DFT results

formula  functional  remark  result
rhombohedral KPrS2 (10-14)/tetragonal InGaAs2 (100) [zincblende (110)] junction  r2SCAN+rVV10  -  work per unit area to separate the interface into two free surfaces 0.57 J m-2; smallest cross-interface atomic separation 2.65 Å; interfacial dipole shift -1.21 eV
P6/mmm ScB2(10-11) on Pbam Ru5Si3(010)  r2SCAN+rVV10  -  work per unit area to separate the interface into two free surfaces 3.68 J m-2; smallest cross-interface atomic separation 2.04 Å; contact potential difference Φ(ScB2) − Φ(Ru5Si3) -0.76 eV
bilayer Al2Te3  r2SCAN+rVV10  this method failed a lab check: work of separation  energy per unit area required to separate the layers 0.212 J m-2
trigonal tantalum hemicarbide (0001)/rhombohedral boron subphosphide (0001) junction, fit 2  r2SCAN+rVV10  this method failed a lab check: work of separation  work per unit area to separate the interface into two free surfaces 5.55 J m-2
P42/mnm GeO2(100) on Pnma LaYO3(100)  r2SCAN+rVV10  -  work per unit area to separate the interface into two free surfaces 1.65 J m-2; smallest cross-interface atomic separation 1.81 Å; interfacial dipole shift 2.62 eV
fcc nickel (111)/monoclinic CuAl (001) junction  r2SCAN+rVV10  -  work per unit area to separate the interface into two free surfaces 3.62 J m-2; smallest cross-interface atomic separation 2.33 Å; contact potential difference Φ(Ni) − Φ(CuAl) 1.10 eV
ε-Cu15Si4 (100)/α-V3S (110) junction  r2SCAN+rVV10  -  work per unit area to separate the interface into two free surfaces 2.79 J m-2; smallest cross-interface atomic separation 2.34 Å; contact potential difference Φ(Cu15Si4) − Φ(V3S) 1.16 eV
Im-3m Li(110) on P4/mmm BaNb4O6(001)  r2SCAN+rVV10  -  work per unit area to separate the interface into two free surfaces 1.83 J m-2; smallest cross-interface atomic separation 1.86 Å; contact potential difference Φ(Li) − Φ(BaNb4O6) 0.09 eV